Computed values

Calculations on rhombohedral Eu5W2B6 in R-3m with PBE+U yield a calculated lowest unoccupied minus highest occupied band energy on the Brillouin-zone sampling grid (can exceed the band gap, 0 if smaller than 0.1 eV) of 0.00 eV.